Computed values

With r2SCAN meta-GGA, we obtain for trigonal LiPbI3 (P-3) a conventional cell volume of 765.2 Å³ and a number of atoms in the cell of 20. With DFT (PBEsol), we obtain for orthorhombic ScGaN2 (Pna21) a unit cell volume of 202.1 Å³, a number of formula units Z of 4 and a volume per atom of 12.63 Å³.